Be2Au [Fd-3m], on the lattice of Be2Cu by DFT-PBEsol → bulk resistivity at room temperature 5.5 micro-ohm cm
InAu₇Ba₂ [P-4m2] by DFT-r2SCAN → Au–Au nearest-neighbor distance 2.69 Å, minimum gold–indium bond distance d_min 2.81 Å, minimum barium–gold bond distance d_min 3.43 Å
Zr6IrP2 [P-62m] by DFT-r2SCAN → interband ε_2 at 0.5 eV 72, interband ε_2 at 0.75 eV 50, interband ε_2 at 1 eV 36, interband ε_2 at 1.25 eV 33, interband ε_2 at 1.5 eV 31, interband ε_2 at 2 eV 23
Er₃Si₅(11-21)/Si(001) interface with Se substituted for Si, areal density 1.69 × 10¹⁴ cm⁻² by DFT-r2SCAN (remark: another sort of site lies lower; a lone dopant may differ; an idealized interface; this method failed its lab check) → segregation energy from bulk Si -2.60 eV, segregation energy from bulk Er₃Si₅ 0.00 eV, site energy inside Er₃Si₅ with respect to that inside Si -2.60 eV, dopant-induced shift of the electron Schottky barrier -0.27 eV